Calculated properties

With r2SCAN+rVV10, we obtain for triclinic C$_{10}$H$_{10}$N$_{4}$PtS$_{4}$ (P$\bar{1}$) a cell volume of 699.5 Å³ and a number of formula units Z of 2.
With GGA-PBEsol, we obtain for Y3Pd2Hg4 (C2/m) a volume of the conventional unit cell (18 atoms) of 390.7 Å³.
With MACE-MPA-0 (machine-learned potential), we obtain for rhombohedral Bi$_{2}$RuFeO$_{6}$ (R3) (remark: not the ground state) a volume of the conventional unit cell (hexagonal axes) of 389.8 Å³ and a number of atoms in the cell of 30.
Calculations on CSi3 (R-3) with PET-OMAD-S (machine-learned potential) (remark: doubtful: the cells may differ in a second way, such as a distortion that only some of them made, so their differences needn't come from the stated change) yield a unit cell volume (hexagonal axes) of 319.5 Å³ and a number of formula units Z of 6.
Calculations on rhombohedral Pt$_{2}$Sn$_{3}$Sb$_{3}$ (R$\bar{3}$) with r²SCAN yield a volume of the conventional unit cell (hexagonal axes, 48 atoms) of 1258 Å³.
Calculations on tetragonal KScZr$_{2}$O$_{6}$ (I$\bar{4}$2m) with GGA-PBE yield a unit cell volume (20 atoms) of 264.3 Å³ and a volume per atom of 13.22 Å³.
Calculations on orthorhombic Mo$_{3}$Ru$_{5}$ (Pmm2) with GGA-PBE yield a volume of the conventional unit cell of 116.1 Å³, a number of formula units Z of 1 and a volume per atom of 14.52 Å³.
Calculations on rhombohedral ordered ScTe$_{0.5}$Se$_{0.5}$ (R$\bar{3}$m) with r²SCAN yield a cell volume (hexagonal axes) of 274.2 Å³ and a number of atoms in the cell of 12.
Calculations on TaP (P-6m2) with GGA-PBEsol yield a unit-cell volume of 30.93 Å³, a number of atoms in the cell of 2 and a volume per atom of 15.47 Å³.
Calculations on BaVO(H2PO4)(PO4)·H2O (P21/c) with r2SCAN+U yield a cell volume V of 776.9 Å³ and a number of formula units Z of 4.
Calculations on orthorhombic TaWO$_{4}$ (Pmn2$_{1}$) with GGA-PBEsol yield a unit cell volume (12 atoms) of 135.6 Å³.
With PET-OMat-S (machine-learned potential), we obtain for trigonal HfHgSe$_{2}$ (P3m1) a cell volume (4 atoms) of 128.1 Å³ and a volume per atom of 32.03 Å³.
With GGA-PBEsol, we obtain for L12 CrNi$_{3}$ a volume of the conventional unit cell (4 atoms) of 42.71 Å³.
With r²SCAN, we obtain for tetragonal IrOsO$_{4}$ (I4$_{1}$md) a cell volume V (Z = 4) of 254.9 Å³.
With r²SCAN, we obtain for tetragonal LaCo$_{9}$Si$_{4}$ (I4/mcm) a conventional cell volume (Z = 4) of 693.3 Å³.
With r²SCAN, we obtain for CaPbSn2S4 (Imma) a volume of the conventional unit cell (32 atoms) of 799.9 Å³ and a volume per atom of 25.00 Å³.